Simulation summary

compound	symmetry	system	functional	theoretical smallest valence-to-conduction band gap at the same k-point [eV]
GaSe2	P1	+2.4% uniaxial strain along [100], other dimensions held	GGA-PBEsol	0.707
β-Li3N	P63/mmc	-	GLLB-SC	4.396
Na2SeCl2Br4	I4/m	-	r2SCAN0	4.017
K3InI4	I4/mmm, tetragonal	uniaxial [100] strain of +3%, laterally clamped	mTASK	3.916